DFT results

With PET-MAD-S 1.6 (machine-learned potential), we obtain for HfZr2N (space group No. 71) a cell volume V (8 atoms) of 145.3 Å³.

With r²SCAN, we obtain for HfNb11In2Sb2 (space group No. 42) a volume of the conventional unit cell (Z = 4) of 1204 Å³ and a volume per atom of 18.82 Å³.

With OFR2, we obtain for CaScTaAu2 (space group I-4m2) a volume of the unit cell (10 atoms) of 224.7 Å³.

With PET-OMAD-S (machine-learned potential), we obtain for Mg2AuRh (space group No. 123) a volume of the unit cell of 62.58 Å³ and a number of formula units Z of 1.

With r²SCAN, we obtain for RhAu5Zn8 (space group No. 82) a cell volume of 450.0 Å³ and a number of formula units Z of 2.

With LAK, we obtain for δ-TaN (space group No. 225) a volume of the unit cell (8 atoms) of 87.44 Å³.

Calculations on CaAlGeO4F (space group No. 15) with GGA-PBEsol yield a unit cell volume (Z = 4) of 365.4 Å³.

Calculations on NiSb2O6 (space group P42/mnm) with r²SCAN+U yield a conventional cell volume of 201.1 Å³ and a number of atoms in the cell of 18.

Calculations on Rb2Cd2AsBi (space group No. 99) with r²SCAN yield a unit cell volume (6 atoms) of 197.5 Å³.

With HSE, we obtain for Ti4In (space group Immm) a volume of the conventional unit cell (Z = 2) of 180.3 Å³ and a volume per atom of 18.03 Å³.

Calculations on As4Se3 (space group No. 166) with r²SCAN+D3(BJ) yield a unit cell volume (hexagonal axes, Z = 3) of 479.0 Å³.

Calculations on Hf2ZrMoN4 (space group No. 10) with PET-OMat-S (machine-learned potential) yield a cell volume of 91.31 Å³, a number of formula units Z of 1 and a volume per atom of 11.41 Å³.

With HSE, we obtain for Cs2Ca2PAs (space group No. 51) a volume of the conventional unit cell of 434.7 Å³ and a number of formula units Z of 2.

Calculations on CuCo2As2O8 (space group No. 2) with GGA-PBEsol yield a volume of the unit cell (13 atoms) of 155.9 Å³.

Calculations on pyrochlore Y2Rh2O7 with r²SCAN yield a volume of the unit cell of 1035 Å³ and a number of atoms in the cell of 88.

Calculations on SrClF (space group No. 216) with vdW-DF-C09 yield a unit cell volume (12 atoms) of 269.3 Å³.

With rev-vdW-DF2, we obtain for BSb (space group No. 216) a unit cell volume of 147.8 Å³ and a number of formula units Z of 4.

Calculations on YHg (space group No. 221) with GGA-PBE yield a conventional cell volume of 51.83 Å³ and a number of formula units Z of 1.

With GGA-PBEsol, we obtain for RbAu3NI (space group No. 156) a volume of the conventional unit cell (6 atoms) of 170.0 Å³.

With HSE, we obtain for RbBaCl3 (space group P4/mbm) a unit cell volume (10 atoms) of 393.3 Å³.

Calculations on In3GaAlN5 (space group No. 160) with HSE yield a volume of the unit cell (hexagonal axes) of 408.1 Å³, a number of formula units Z of 3 and a volume per atom of 13.60 Å³.

With MACE-MPA-0 (machine-learned potential), we obtain for Cr3ReSi4 (space group No. 146) a volume of the unit cell (hexagonal axes, 24 atoms) of 311.1 Å³.

With MACE-MPA-0 (machine-learned potential), we obtain for Sr2CoWO6 (space group No. 87) (remark: not the ground state) a unit-cell volume (Z = 2) of 261.7 Å³ and a volume per atom of 13.09 Å³.

Calculations on Ga2SeS4 (space group No. 12) with DFT-LDA yield a unit-cell volume (Z = 2) of 288.2 Å³ and a volume per atom of 20.59 Å³.